Simulation summary

CHGNet 0.3.0 (machine-learned potential) run on Ti3P-type Nb3Si (space group P42/n) finished: cell volume = 551.6 Å³, number of atoms in the cell = 32
r²SCAN run on RbAg2PO4 (space group I-42m) finished: cell volume = 239.2 Å³, number of formula units Z = 2
MACE-MPA-0 (machine-learned potential) run on Co4Ni3Cu (space group P2/m) finished: cell volume = 88.54 Å³, number of atoms in the cell = 8
r²SCAN run on IrCu3Al4 (space group P4/mmm) finished: cell volume = 104.3 Å³, number of atoms in the cell = 8
PBEsol run on HfRhSi (space group Pnma) finished: cell volume (12 atoms) = 184.8 Å³
r2SCAN+U run on MnIn2TiO6 (space group R3) finished: cell volume (hexagonal axes, Z = 3) = 354.9 Å³, volume per atom = 11.83 Å³
rev-vdW-DF2 run on AlAsS3 (space group Cmc21) finished: cell volume (Z = 4) = 432.4 Å³
HSE06 run on Be2Mg3Se5 (space group R3m) finished: cell volume (hexagonal axes) = 673.4 Å³, number of formula units Z = 3
PET-OMAD-S (machine-learned potential) run on rock-salt KBr (space group Fm-3m) finished: cell volume = 280.9 Å³, number of atoms in the cell = 8, volume per atom = 35.11 Å³
EAM (force field) run on ZrPt5 (space group Cmmm) finished: cell volume = 198.4 Å³, number of formula units Z = 2
PBEsol run on SrLa2 (space group I4/mmm) finished: cell volume = 233.3 Å³, number of atoms in the cell = 6
r²SCAN run on Mo5RuRhAl (space group Pmm2) finished: cell volume (8 atoms) = 119.4 Å³